First-principles data

compound & space group & functional & result & expt. \\
\hline
MgMoO$_4$ & C2/c, no. 15 & r²SCAN+rVV10 & layer exfoliation energy 25.3 meV Å⁻²; E$_{exf}$ per atom 49 meV atom⁻¹; single-layer ionization energy (IE) 8.45 eV; 1L electron affinity 4.74 eV; layer thickness d (between outermost atomic centres) 4.40 Å & - \\
Cu2CdSiS4 & Pmn21 & HSE06 hybrid DFT & theoretical density 4.22 g/cm³; E$_{hull}$ (compound itself excluded from the hull) -31 meV atom⁻¹ & density = 4.2621 g/cm³ (low-temperature, orthorhombic, X-ray density) \\